Simulation summary

rhombohedral La2GeBr2 (R-3m) | r2SCAN+rVV10 | hull distance 0.0 meV per atom | cohesive energy 4.83 eV atom⁻¹ | crystal density 5.07 g/cm3
tetragonal ZrZnIn2 (P4/mmm) | DFT (r2SCAN) (remark: metallic, and in good metals electrons carry most of the heat) | bulk/shear modulus ratio 1.64 | longitudinal sound velocity vL 4.61 km s⁻¹ | shear wave velocity 2.67 km s⁻¹ | Debye-averaged speed of sound 2.97 km s⁻¹ | ΘD 325 K | κph,min 0.75 W/m-K